First-principles data

crystal  space group  system  method  electronic heat capacity coefficient [mJ/(mol K²)]
tetragonal Ru-Ir-Co compound Ru2Ir9Co  P4/mmm, #123  under biaxial strain of +1.2% in the (001) plane  PBEsol+DMFT  29.58
monoclinic tungsten vanadium molybdenum selenide WV2MoSe8  Cm, #8  -  PBEsol+DMFT  18.19